First-principles data

* Sr8As2N3 (C2/m): r2SCAN+rVV10 unit cell volume (26 atoms) 750.9 Å³
* montroydite (mercury(II) oxide): PET-OMat-S+D3(BJ) (machine-learned potential) unit cell volume (Z = 4) 135.5 Å³